Crystal & Symmetry & System & Method & Remark & ΔE vs. Cm order [meV/atom] \\
\hline
FeCo2Ni2Pt & Amm2 & Amm2 order with 71% unlike pairs & PET-OMat-S (machine-learned potential) & - & 9.201 \\
Ag3AuSb4Te4 & P-1 & P-1 ordering, 50% unlike pairs & optB88-vdW & doubtful: it includes the strain energy of another functional's geometry & -2.018 \\